{"formula": "orthorhombic As3 Rh4 Sn1", "sg": "#44", "xc": "DFT-r2SCAN", "ΔH_f [eV atom⁻¹]": -0.51}
{"formula": "tetragonal As1 Ba2 Ca2 Tl1", "sg": "#99", "xc": "DFT-r2SCAN", "ΔH_f [eV atom⁻¹]": -0.78}